Formula; Symmetry; Method; Result
LaY4As5; C2/m; r²SCAN+rVV10; elastic tensor component C46 -15.6 GPa
Ca2CuGa2; C2/m; DFT (r2SCAN); "elastic tensor component C11 71.2 GPa; elastic tensor component C12 40.2 GPa; elastic tensor component C13 35.0 GPa; elastic tensor component C22 92.8 GPa; elastic tensor component C23 32.9 GPa; elastic tensor component C33 89.0 GPa"
BaMgZn; C2/m; DFT (r2SCAN); "elastic tensor component C11 33.2 GPa; elastic tensor component C12 20.9 GPa; elastic tensor component C13 14.0 GPa; elastic tensor component C22 44.5 GPa; elastic tensor component C23 14.5 GPa; elastic tensor component C33 40.1 GPa"
Ba4Rh; Cmmm; r²SCAN+rVV10; "elastic tensor component C44 10.0 GPa; elastic tensor component C55 4.3 GPa; elastic tensor component C66 8.5 GPa"
FeCoB2; Amm2; DFT (r2SCAN); "elastic tensor component C44 171 GPa; elastic tensor component C55 208 GPa; elastic tensor component C66 196 GPa"
Sb2Si3O9; P63/m; r²SCAN+rVV10; "elastic tensor component C11 136 GPa; elastic tensor component C12 7.3 GPa; elastic tensor component C13 26.8 GPa; elastic tensor component C33 72.4 GPa; elastic tensor component C44 35.0 GPa"
ZrTi3N4; Cmmm; DFT (r2SCAN); "elastic tensor component C11 523 GPa; elastic tensor component C12 132 GPa; elastic tensor component C13 195 GPa; elastic tensor component C22 588 GPa; elastic tensor component C23 134 GPa; elastic tensor component C33 507 GPa"
Ni2CrO2(BO3) ludwigite; -; r²SCAN+U; "elastic tensor component C44 53.0 GPa; elastic tensor component C55 79.2 GPa; elastic tensor component C66 127 GPa"